{"formula": "MnHCl3", "sg": "P-1", "xc": "DFT-HSE06", "maximum absolute site-projected moment within Mn spheres [Bohr magnetons]": 4.46}
{"formula": "PtZnSbO6", "sg": "P-31c", "xc": "DFT-HSE06", "maximum absolute site-projected moment within Pt spheres [Bohr magnetons]": 0.26, "maximum absolute site-projected moment within O spheres [Bohr magnetons]": 0.11}
{"formula": "BaCoPO4F", "sg": "P212121", "xc": "DFT-HSE06", "maximum absolute site-projected moment within Co spheres [Bohr magnetons]": 2.60}
{"formula": "CrAg2Br6", "sg": "P-1", "xc": "DFT-HSE06", "maximum absolute site-projected moment within Cr spheres [Bohr magnetons]": 2.94, "maximum absolute site-projected moment within Ag spheres [Bohr magnetons]": 0.15, "maximum absolute site-projected moment within Br spheres [Bohr magnetons]": 0.13}
{"formula": "InMnAc2O6", "sg": "C2/m", "xc": "DFT-HSE06", "maximum absolute site-projected moment within Mn spheres [Bohr magnetons]": 3.34}
{"formula": "Li2MnO2", "sg": "P-3m1", "xc": "DFT-HSE06", "maximum absolute site-projected moment within Mn spheres [Bohr magnetons]": 4.29}
{"formula": "RuRb3O5", "sg": "P3121", "xc": "DFT-HSE06", "maximum absolute site-projected moment within Ru spheres [Bohr magnetons]": 0.45, "maximum absolute site-projected moment within O spheres [Bohr magnetons]": 0.11}
{"formula": "InCrBr6", "sg": "C2", "xc": "DFT-HSE06", "maximum absolute site-projected moment within Cr spheres [Bohr magnetons]": 2.92}
{"formula": "N2H8MnCl6", "sg": "I4/m", "xc": "DFT-HSE06", "maximum absolute site-projected moment within Mn spheres [Bohr magnetons]": 3.17}
{"formula": "Cu3BaLi4F12", "sg": "Im-3", "xc": "DFT-HSE06", "maximum absolute site-projected moment within Cu spheres [Bohr magnetons]": 0.81}
{"formula": "CrMgAc2O6", "sg": "P21/c", "xc": "DFT-HSE06", "maximum absolute site-projected moment within Cr spheres [Bohr magnetons]": 1.67}
{"formula": "Cr4O3F9", "sg": "P1", "xc": "DFT-HSE06", "maximum absolute site-projected moment within Cr spheres [Bohr magnetons]": 2.38, "maximum absolute site-projected moment within O spheres [Bohr magnetons]": 0.48}